DFT results

InCuGeSe4 (No. 82) (carriers: holes) was studied in a calculation of masses (PBEsol's bands fitted to HSE06's, with spin-orbit coupling), where its average hole effective mass (HSE06) equals 0.80 mₑ, its mh* in the lightest direction (HSE06) equals 0.77 mₑ, its mh* in the heaviest direction (HSE06) equals 0.82 mₑ, its HSE06 hole DOS mass equals 0.94 mₑ, its assured hole density-of-states effective mass (HSE06) equals 0.94 mₑ and its hole Fermi surface complexity factor (HSE06) equals 1.3.